First-principles data

## monoclinic Tl₂TiO₃ (space group C2/c)
r2SCAN+U results
net moment: 0.00 μB/formula unit

## tetragonal BeZnSi₂As₄ (space group I4̄)
r2SCAN+rVV10 results
net moment: 0.00 μB/formula unit

## tetragonal CaCo₂As₂ (space group P4/nmm)
optPBE-vdW results
net moment: 0.49 μB/formula unit

## cubic Ti₃AlC₄ (space group Pm3̄m)
r2SCAN meta-GGA results
net moment: 0.00 μB/formula unit

## orthorhombic Nb₁₅AgB₁₆ (space group Cmm2)
r2SCAN meta-GGA results
net moment: 0.00 μB/formula unit

## Rh2MnIn (space group Fm-3m)
r2SCAN meta-GGA results
net moment: 0.00 μB/formula unit

## monoclinic WFeP₂ (space group P2₁/m)
r2SCAN meta-GGA results
net moment: 0.00 μB/formula unit

## hexagonal Li₄(BH₄)Cl₃ (space group P6₃cm)
r2SCAN meta-GGA results
net moment: 0.00 μB/formula unit

## triclinic PdIn₂GeTe₅ (space group P1)
r2SCAN+rVV10 results
net moment: 0.00 μB/formula unit

## monoclinic LaTa₂NbN₆ (space group P2₁/c)
HSE06 hybrid DFT results
net moment: 0.00 μB/formula unit

## rhombohedral BaCaMgH₆ (space group R3)
r2SCAN meta-GGA results
net moment: 0.00 μB/formula unit

## orthorhombic TiGeO₂ (space group Cmmm)
r2SCAN+U results
remark: the magnetic order is undecided
net moment: 0.06 μB/formula unit

## trigonal MgVBe₂ (space group P3m1)
r2SCAN meta-GGA results
remark: the magnetic order is undecided
net moment: 0.00 μB/formula unit

## hexagonal Sr₂MgCdAs₂Se (space group P6₃mc)
r2SCAN meta-GGA results
net moment: 0.00 μB/formula unit

## monoclinic Na₂Mo₂O₇ (space group C2/m)
DFT (PBEsol) results
net moment: 0.00 μB/formula unit

## tetragonal Fe₄Al₃ (space group I4/mmm)
r2SCAN+SOC results
remark: other calculations of this phase find no net moment
net moment: 9.34 μB/formula unit